Simulation summary

Crystal & Space group & Theory & Total spin moment [μB/formula unit] \\
\hline
AgMg2F5 & Cmmm & HSE06 & 0.00 \\
Mn$_4$Y$_3$LaSi$_4$ & P4mm & r2SCAN+rVV10 & 0.00 \\